DFT results

* Bi5GaSi6O21 in No. 5: B3LYP net magnetic moment 0.00 μB per formula unit
* VIr4Fe3 in No. 139: DFT (r2SCAN) (remark: not the ground state; doubtful) net magnetic moment 10.28 μB per formula unit
* LuNi2Cu2Be in No. 65: DFT (PBEsol) net magnetic moment 0.00 μB per formula unit
* CsKSn2O3 in No. 166: DFT (PBE) net magnetic moment 0.00 μB per formula unit